DFT results

formula, symmetry, case, functional, remark, result, measured
C24H24N2O8, "P-1, #2", -, r2SCAN+rVV10, -, energy above the convex hull 171 meV atom⁻¹; cohesive energy (E_coh) 5.05 eV/atom; crystal density 1.51 g/cm3, -
SrRhAl4, "Pmma, #51", -, r²SCAN, -, bulk modulus 66 GPa, -
Ba3GaPu2O9, "P3, #143", -, r2SCAN+U, -, net μ_spin (SOC) 6.67 μB per formula unit, -
GeSi3, "P-4m2, #115", at T = 600 K, r²SCAN, -, κ_lat 38 W/m-K; κ_lat without phonon-isotope scattering 40 W/m-K; lattice thermal conductivity κ_L for 100 nm grains 14 W/m-K; phonon thermal diffusivity D_ph 20 mm²/s; isochoric volumetric heat capacity 1.90 MJ/(m³ K); anharmonic phonon line width in % of frequency (heat-capacity-weighted average) 0.79, -
RbIF6, "R-3m, #166", -, PBEsol, -, formation enthalpy -2.01 eV/atom, -
Sc2Co5B4, "Fmmm, #69", -, r²SCAN, -, average Sc Bader charge 1.65 e; average Co Bader charge -0.31 e; average B Bader charge -0.43 e, -
La6IrO12, R-3, -, r²SCAN, -, cohesion energy calculated with SO coupling 6.49 eV/atom, -
Mg2Zr2Ir3, "R-3m, #166", -, r²SCAN, -, width of the hyperbolic region 0.00 eV; mean imaginary dielectric constant ε₂ due to interband transitions at wavelengths of 800 to 2500 nm 37, -
Ba2LaNbO6, C2/m, "(111) surface, ending in O over O and O", r²SCAN, -, calculated energy gap at the surface 3.47 eV, -
Al2Si2O7, C2/c, -, r²SCAN, -, energy above the convex hull 8 meV atom⁻¹; cohesive energy (E_coh) 6.46 eV/atom; crystal density 3.19 g/cm3, Al2Si2O7 (metakaolinite): density 2.6 g/cm³ (298 K)
BaVO2(AsO4), "P2_1/c, #14", free holes, HSE06 + SOC, -, thermoelectric power (TEP) at 600 K with doping of 1e+18 per cubic centimetre 745 μV/K; thermoelectric power (TEP) at 600 K with doping of 1e+19 per cubic centimetre 546 μV/K; thermoelectric power (TEP) at 600 K with doping of 1e+20 per cubic centimetre 348 μV/K; thermoelectric power (TEP) at 600 K with doping of 1e+21 per cubic centimetre 148 μV/K, -
HZO (HfZrO4), "Cmmm, #65", -, WC, -, volume per atom 12.6 Å^3/atom, -
K2HfO3, "Pnma, #62", -, r²SCAN, -, crystal density 4.79 g/cm3; decomposition energy (negative if stable) 6 meV atom⁻¹; cohesive energy (E_coh) 5.50 eV/atom, -
amorphous hafnium yttrium oxide (Y/(Hf+Y) = 0.12), -, -, r2SCAN+rVV10, a learned potential made the glass, volumetric mass density 9.00 g/cm3, -
CsCrVCl6, "P312, #149", -, r2SCAN+U+rVV10, -, energy above the convex hull 42 meV atom⁻¹; crystal density 2.81 g/cm3, -
MgBe2As2, "P-3m1, #164", -, r2SCAN + SOC, "The undoped crystal's own electrons and holes change the coefficient by 10 μV/K or more up to 10¹⁸ per cm³ at 900 K, and the second set's often at heavier doping and lower temperature too. Those values hang on the gap, and on giving electrons and holes the same relaxation time. r2SCAN usually makes a gap too narrow. HSE06 gives these bands a gap of 0.84 eV", intrinsic conductivity normalised by the relaxation time τ at 600 K 0.0026 ×10¹⁸ per Ω m s; intrinsic conductivity normalised by the relaxation time τ at 900 K 0.058 ×10¹⁸ per Ω m s, -
Ta2Pd3Pt2, "C2/m, #12", -, r²SCAN, -, "CIE L* 77; CIE a* 2; b* coordinate in CIELAB colour space -3; CIE 1976 a,b chroma 4", -
K2(SH)(SeH), "Pm, #6", -, r²SCAN, -, CBM effective mass 0.42 m_0, -
Sn2H2Cl4, "P2_1/c, #14", pressure: 0.5 GPa, GLLB-SC, -, CBM effective mass 1.66 m_0, -
InF3, R-3c, -, r²SCAN, -, average Bader volume of In 11.1 Å^3; average Bader volume of F 15.9 Å^3, -
Ca2Ir3Al9, C2/c, 193Ir Mössbauer spectrum, r²SCAN, -, average isomer shift relative to Ir metal 0.57 mm/s, -
Fm-3m Pt(111) on Fddd Ag2SO4(001), -, -, r2SCAN+rVV10, this method failed a lab check: work of separation, ideal work of separation 1.29 J m-2, -
BaCdGe, "P6_3/mmc, #194", free holes, r2SCAN + SOC, "The undoped crystal's own electrons and holes change the coefficient by 10 μV/K or more up to 10²⁰ per cm³ at 300 K, up to 10²⁰ at 600 K and up to 10²⁰ at 900 K, and the second set's often at heavier doping and lower temperature too. Those values, of which some even have their sign reversed, hang on the overlap, and on giving electrons and holes the same relaxation time. r2SCAN can close a real gap. HSE06 gives these bands no gap", thermoelectric power (TEP) at 900 K with doping of 1e+19 per cubic centimetre 0 μV/K; thermoelectric power (TEP) at 900 K with doping of 1e+20 per cubic centimetre 16 μV/K; thermoelectric power (TEP) at 900 K with doping of 1e+21 per cubic centimetre 55 μV/K, -
Ca3GeBr8, R-3m, -, r2SCAN+rVV10, -, electric field gradient V_zz at Ca 0.84 ×10²¹ V/m²; EFG asymmetry (Ca) 0.01; absolute value of eQV_zz/h at the calcium nucleus 0.833 MHz; highest Ca NQR frequency 0.179 MHz; electric field gradient V_zz at Ge 0.57 ×10²¹ V/m²; EFG asymmetry (Ge) 0.00, -
Sc3Ni2Ir, P4/mmm, -, r²SCAN, -, DOS(E_F) 0.53 per eV per atom, -
LaRhCuSi2, I-4m2, -, r²SCAN, -, unscreened Drude plasma energy 4.60 eV; lowest bare plasma energy over all polarisations 4.02 eV; first (lowest) plasmon energy 15.20 eV; solar absorptance α_s (opaque) 44 %; visible light transmission (VLT) through a 10 nm film 39 %; width of the hyperbolic region 0.00 eV, -
La3ZnSn2, "Pnma, #62", -, r²SCAN, -, volume per atom 31.0 Å^3/atom, -
C8H10N8O4Zn2, C2/c, -, r2SCAN+rVV10, -, electric field gradient V_zz at Zn 3.49 ×10²¹ V/m²; EFG asymmetry (Zn) 0.73; absolute value of eQV_zz/h at the zinc nucleus 10.3 MHz; highest Zn NQR frequency 2.85 MHz, -
Ti8ON3, "C2/m, #12", -, r²SCAN, -, 11 component of the elastic stiffness tensor in Voigt notation 411 GPa; 12 component of the elastic stiffness tensor in Voigt notation 90.2 GPa; 13 component of the elastic stiffness tensor in Voigt notation 91.4 GPa; 22 component of the elastic stiffness tensor in Voigt notation 395 GPa; 23 component of the elastic stiffness tensor in Voigt notation 75.6 GPa; 33 component of the elastic stiffness tensor in Voigt notation 404 GPa, -
corundum-type Mg4Ta2O9, -, -, B3LYP, the highest of several in any direction, long-wavelength LO phonon frequency ω_LO 805 cm⁻¹, -
Ta2Ru, "C2/m, #12", [100] axis strained uniaxially by +1.2%, PBEsol, -, volume per atom 16.3 Å^3/atom, -
Sr5Ga2As, "I4/mcm, #140", -, r²SCAN, -, product of resistivity and electron mean free path along the least favourable axis 92.9 ×10⁻¹⁶ Ω m²; transport spin polarization 7 %, -